Calculated properties

Compound, Space group, experiment, Functional, Spin magnetization [T]
Co₃Mg₂Sn, "R-3m, no. 166", -, r2SCAN+SOC, 0.61
CuCr2S4, Fd-3m, "saturation moment per atom = 0.71 μB (spinel, approximate value)", r2SCAN+SOC, 0.50
ScHfFe4, F-43m, -, r2SCAN+SOC, 0.94
CoGa₅Rh₄, "P4/mmm, no. 123", -, r2SCAN+SOC, 0.10